Computed values

DFT-r2SCAN predicts that monoclinic Ca$_{2}$PdNbO$_{6}$ (P2$_{1}$/m, no. 11) has a mean Bader basin volume (Ca) of 11.4 Å³, a mean Bader basin volume (Pd) of 12.6 Å³, a mean Bader basin volume (Nb) of 8.8 Å³ and a mean Bader basin volume (O) of 12.8 Å³.